DFT results

Ga8Pd16OsZr7 (space group Fm-3m, no. 225) by r²SCAN => unit-cell volume (128 atoms) 2079 Å³
V3MgO4 (space group I4/mmm, no. 139) by r2SCAN+U => unit-cell volume 159.0 Å³, number of atoms in the cell 16
rock salt tantalum(IV) carbide by MS2 => unit-cell volume (Z = 4) 87.94 Å³
titanium monosulphide (space group P-6m2, no. 187) by LDA => unit-cell volume (Z = 1) 27.98 Å³
In2Al5As5Sb2 (space group R3m) by PET-OMat-S (machine-learned potential) => unit-cell volume (hexagonal axes) 1135 Å³, number of atoms in the cell 42
magnesium silicon arsenide (space group P3m1, no. 156) by r2SCAN+rVV10 => unit-cell volume 89.12 Å³, number of formula units Z 1
iron monoantimonide (space group P63/mmc, no. 194) by LAK (remark: not the ground state; doubtful) => unit-cell volume 81.86 Å³, number of atoms in the cell 4
La3In2Ga3O12 (space group Ia-3d) by HSE06 => unit-cell volume 2173 Å³, number of formula units Z 8, volume per atom 13.58 Å³
Ta4NbTi (space group F-43m, no. 216) by MS1 => unit-cell volume 441.7 Å³, number of atoms in the cell 24
Al2TaNbO8 (space group Cm) by MACE-MPA-0 (machine-learned potential) => unit-cell volume 293.8 Å³, number of formula units Z 2
AlIn3P4 (space group P-43m, no. 215) by r²SCAN => unit-cell volume (8 atoms) 194.2 Å³
IrLiSe2 (space group P-3m1, no. 164) by r²SCAN => unit-cell volume 72.44 Å³, number of atoms in the cell 4, volume per atom 18.11 Å³
yttrium monoaluminate (space group R-3c, no. 167) by r²SCAN => unit-cell volume (hexagonal axes, Z = 6) 303.0 Å³
InPdBa (space group P213, no. 198) by r²SCAN => unit-cell volume (Z = 4) 377.3 Å³
Cd3Hg2Se4Te (space group Imm2, no. 44) by MACE-MPA-0 (machine-learned potential) => unit-cell volume 636.3 Å³, number of formula units Z 2
Te3MoO12 (space group R-3, no. 148) by PET-OMAD-S (machine-learned potential) => unit-cell volume (hexagonal axes, Z = 3) 614.1 Å³, volume per atom 12.79 Å³